CaLaGa4 (Imm2) by PBEsol → unit-cell volume 257.1 Å³, number of atoms in the cell 12
LuInNb2O8 (Cm, no. 8) by SevenNet-l3i5 (machine-learned potential) → unit-cell volume (24 atoms) 360.8 Å³, volume per atom 15.03 Å³
AuSbSe2 (P3m1, no. 156) by AM05 → unit-cell volume (Z = 1) 117.5 Å³
ScZn2Ga (Cmc21) by r2SCAN → unit-cell volume 540.8 Å³, number of atoms in the cell 32, volume per atom 16.90 Å³
Ga3Al3As5Sb (P3m1, no. 156) by PBE → unit-cell volume (Z = 1) 296.8 Å³
TiNbGaAl (Pmmm, no. 47) by rMS-RPBEl → unit-cell volume 64.61 Å³, number of formula units Z 1
Mn3Co (P6_3/mmc, no. 194) by PBEsol → unit-cell volume (8 atoms) 81.20 Å³
Sr2Ga3SnH3 (P3m1, no. 156) by r2SCAN+rVV10 → unit-cell volume (Z = 1) 163.8 Å³